formula & symmetry & system & method & remark & result \\
\hline
TiSrSiO$_5$ & #15 & positive charge carriers (holes) & HSE06 + spin-orbit coupling & - & Seebeck coefficient at 600 K (doping 1e+18 per cm³) 802 μV/K; Seebeck coefficient at 600 K (doping 1e+19 per cm³) 604 μV/K; Seebeck coefficient at 600 K (doping 1e+20 per cm³) 406 μV/K; Seebeck coefficient at 600 K (doping 1e+21 per cm³) 216 μV/K \\
Hf$_3$Ba$_2$O$_8$ & #12 & electron transport & r2SCAN + spin-orbit coupling & - & Seebeck coefficient at 600 K (doping 1e+18 per cm³) -663 μV/K; Seebeck coefficient at 600 K (doping 1e+19 per cm³) -466 μV/K; Seebeck coefficient at 600 K (doping 1e+20 per cm³) -277 μV/K; Seebeck coefficient at 600 K (doping 1e+21 per cm³) -118 μV/K \\
AlMg$_2$CuSe$_4$ & #121 & electron transport & r2SCAN + spin-orbit coupling & - & Seebeck coefficient at 600 K (doping 1e+18 per cm³) -370 μV/K; Seebeck coefficient at 600 K (doping 1e+19 per cm³) -184 μV/K; Seebeck coefficient at 600 K (doping 1e+20 per cm³) -59 μV/K \\
hexagonal GaYO$_3$ & #185 & electron transport & r2SCAN + spin-orbit coupling & - & Seebeck coefficient at 600 K (doping 1e+18 per cm³) -466 μV/K; Seebeck coefficient at 600 K (doping 1e+19 per cm³) -272 μV/K; Seebeck coefficient at 600 K (doping 1e+20 per cm³) -110 μV/K \\
indium titanate & #62 & electron transport & HSE06 + spin-orbit coupling & - & Seebeck coefficient at 600 K (doping 1e+18 per cm³) -438 μV/K; Seebeck coefficient at 600 K (doping 1e+19 per cm³) -245 μV/K; Seebeck coefficient at 600 K (doping 1e+20 per cm³) -89 μV/K \\
SnTiZr$_2$O$_8$ & #3 & positive charge carriers (holes) & r2SCAN + spin-orbit coupling & - & Seebeck coefficient at 600 K (doping 1e+18 per cm³) 820 μV/K; Seebeck coefficient at 600 K (doping 1e+19 per cm³) 622 μV/K; Seebeck coefficient at 600 K (doping 1e+20 per cm³) 424 μV/K; Seebeck coefficient at 600 K (doping 1e+21 per cm³) 231 μV/K \\
HgCdSe2 & Pmn21 & holes & r2SCAN + spin-orbit coupling & The undoped crystal's own electrons and holes change the coefficient by 10 μV/K or more up to 10¹⁸ per cm³ at 300 K, up to 10¹⁹ at 600 K and up to 10²⁰ at 900 K, and the second set's often at heavier doping and lower temperature too. Those values, of which some even have their sign reversed, hang on the gap, and on giving electrons and holes the same relaxation time. r2SCAN usually makes a gap too narrow. HSE06 gives these bands a gap of 0.56 eV & Seebeck coefficient at 600 K (doping 1e+18 per cm³) -106 μV/K; Seebeck coefficient at 600 K (doping 1e+19 per cm³) 169 μV/K; Seebeck coefficient at 600 K (doping 1e+20 per cm³) 210 μV/K; Seebeck coefficient at 600 K (doping 1e+21 per cm³) 89 μV/K \\
Ge3TeSe2 & P3m1 & holes & HSE06 + spin-orbit coupling & - & Seebeck coefficient at 600 K (doping 1e+18 per cm³) 464 μV/K; Seebeck coefficient at 600 K (doping 1e+19 per cm³) 358 μV/K; Seebeck coefficient at 600 K (doping 1e+20 per cm³) 176 μV/K; Seebeck coefficient at 600 K (doping 1e+21 per cm³) 75 μV/K \\